Calculated properties

When the Y-Zn-Sn compound Y4ZnSn3 (space group #25) is calculated with r2SCAN, the V_zz(Zn) is 2.00 ×10²¹ V/m², the asymmetry parameter η of the Zn EFG tensor is 0.24, the unsigned quadrupole coupling constant (QCC) of Zn is 5.91 MHz and the highest-frequency Zn NQR line is 1.75 MHz. We ran r2SCAN+U on Pu2O9As2 (space group #20) and found that its V_zz(As) is 5.61 ×10²¹ V/m², its asymmetry parameter η of the As EFG tensor is 0.30, its unsigned quadrupole coupling constant (QCC) of As is 42.2 MHz and its highest-frequency As NQR line is 21.4 MHz.